DFT results

K2Sb2Se3S (P1, triclinic) | r²SCAN+rVV10 | elastic constant C45: 5.9 GPa | elastic constant C46: -0.9 GPa | elastic constant C56: -0.7 GPa
FeNi6Pd (P4/mmm) | r²SCAN | elastic constant C11: 285 GPa | elastic constant C12: 175 GPa | elastic constant C13: 167 GPa | elastic constant C33: 293 GPa | elastic constant C44: 127 GPa | elastic constant C66: 139 GPa